InLuSi₂O₇ in C2, no. 5 | DFT-PBEsol | direction-averaged optical dielectric constant: 3.401 | orientation-averaged linear thermal expansion coefficient α_L(300 K): 1.830 ppm/K | mean Gruneisen parameter ⟨γ⟩ (300 K): 0.356 | heat capacity C_p at 300 K: 190.2 J/(mol K) | absolute entropy at 298.15 K: 193.7 J/(mol K) | polarization-averaged long-wavelength refractive index: 1.844
intermetallic BaRh₂Zn in Pmmn, no. 59 | DFT (r2SCAN) | convex hull distance ΔE_hull: 50 meV per atom | cohesive energy E_c: 3.90 eV per atom | density of states at the Fermi energy: 0.83 per eV per atom | bare Sommerfeld coefficient: 7.80 mJ/(mol K²) | volumetric mass density: 7.15 g/cm3
Co2IrPt3 in Cmmm | DFT (r2SCAN) | convex hull distance ΔE_hull: 79 meV per atom | cohesive energy E_c: 5.65 eV per atom | density of states at the Fermi energy: 0.79 per eV per atom | bare Sommerfeld coefficient: 11.16 mJ/(mol K²) | volumetric mass density: 17.81 g/cm3 | formation energy per atom including spin-orbit coupling: -0.039 eV per atom
Sc3AgIn2 in P4/mmm | DFT (r2SCAN) | convex hull distance ΔE_hull: 19 meV per atom | cohesive energy E_c: 3.74 eV per atom | density of states at the Fermi energy: 0.57 per eV per atom | bare Sommerfeld coefficient: 8.10 mJ/(mol K²) | volumetric mass density: 6.06 g/cm3
platinum gold fluoride PtAu₂F₈ in P-1, no. 2 | r2SCAN+rVV10 | S_vib(50 K): 40 J/(mol K) | S_vib(100 K): 103 J/(mol K) | S_vib(200 K): 213 J/(mol K) | S_vib(298 K): 298 J/(mol K) | S_vib(600 K): 471 J/(mol K) | S_vib(1000 K): 606 J/(mol K)
rubidium sodium holmium fluoride Rb₂NaHoF₆ in I4/m, no. 87 | DFT (r2SCAN) | S_vib(50 K): 56 J/(mol K) | S_vib(100 K): 141 J/(mol K) | S_vib(200 K): 267 J/(mol K) | S_vib(298 K): 354 J/(mol K) | S_vib(600 K): 519 J/(mol K) | S_vib(1000 K): 645 J/(mol K)
rubidium gold oxide Rb₆Au₂O in P2₁/c, no. 14 | DFT (r2SCAN) | convex hull distance ΔE_hull: 19 meV per atom | cohesive energy E_c: 2.07 eV per atom | density of states at the Fermi energy: 0.51 per eV per atom | bare Sommerfeld coefficient: 10.80 mJ/(mol K²) | volumetric mass density: 3.98 g/cm3 | formation energy per atom including spin-orbit coupling: -0.474 eV per atom
Cd₂SiO₄ in Fddd, no. 70 | DFT (r2SCAN) | isochoric heat capacity C_V at T = 50 K: 28.7 J/(mol K) | isochoric heat capacity C_V at T = 100 K: 63.7 J/(mol K) | isochoric heat capacity C_V at T = 200 K: 105.7 J/(mol K) | isochoric heat capacity C_V at T = 298 K: 129.5 J/(mol K) | isochoric heat capacity C_V at T = 600 K: 158.9 J/(mol K) | isochoric heat capacity C_V at T = 1000 K: 168.0 J/(mol K)
intermetallic Co₄Ni₅ in I4/mmm, no. 139 | PBEsol+DMFT | Sommerfeld constant: 212.85 mJ/(mol K²)
intermetallic CoZnSn in Cmcm, no. 63 | DFT (r2SCAN) | convex hull distance ΔE_hull: 88 meV per atom | cohesive energy E_c: 3.10 eV per atom | density of states at the Fermi energy: 0.22 per eV per atom | bare Sommerfeld coefficient: 1.53 mJ/(mol K²) | volumetric mass density: 8.79 g/cm3 | formation energy per atom including spin-orbit coupling: 0.051 eV per atom
intermetallic ZrIrZn₂ in Pmmn, no. 59 | DFT (r2SCAN) | convex hull distance ΔE_hull: 66 meV per atom | cohesive energy E_c: 4.51 eV per atom | density of states at the Fermi energy: 0.37 per eV per atom | bare Sommerfeld coefficient: 3.48 mJ/(mol K²) | volumetric mass density: 10.94 g/cm3 | formation energy per atom including spin-orbit coupling: -0.561 eV per atom
SrCaYRuO6 in Pc | DFT (r2SCAN) | S_vib(50 K): 12 J/(mol K) | S_vib(100 K): 52 J/(mol K) | S_vib(200 K): 140 J/(mol K) | S_vib(298 K): 214 J/(mol K) | S_vib(600 K): 368 J/(mol K) | S_vib(1000 K): 491 J/(mol K)
intermetallic TiMn₂Rh₃ in Cmmm, no. 65 | DFT (r2SCAN) | convex hull distance ΔE_hull: 0.0 meV per atom | cohesive energy E_c: 5.26 eV per atom | density of states at the Fermi energy: 0.23 per eV per atom | bare Sommerfeld coefficient: 3.24 mJ/(mol K²) | volumetric mass density: 9.04 g/cm3
iridium nickel germanide Ir₂NiGe₄ in C2/m, no. 12 | PBEsol+DMFT | Sommerfeld constant: 6.160 mJ/(mol K²)
WNi4 in I4/m | DFT (r2SCAN) | convex hull distance ΔE_hull: 0.0 meV per atom | cohesive energy E_c: 5.38 eV per atom | density of states at the Fermi energy: 0.87 per eV per atom | bare Sommerfeld coefficient: 10.25 mJ/(mol K²) | volumetric mass density: 12.24 g/cm3 | formation energy per atom including spin-orbit coupling: -0.057 eV per atom
BaNiIn in P21/m | r2SCAN+rVV10 | convex hull distance ΔE_hull: 94 meV per atom | cohesive energy E_c: 3.56 eV per atom | density of states at the Fermi energy: 0.64 per eV per atom | bare Sommerfeld coefficient: 4.53 mJ/(mol K²) | volumetric mass density: 6.10 g/cm3